First-principles data

r2SCAN+rVV10 with HSE06 band edges predicts that MgO(100)/Te(10-10) has a valence band offset of MgO with respect to Te of -1.79 eV and a conduction band offset of MgO with respect to Te of 4.49 eV.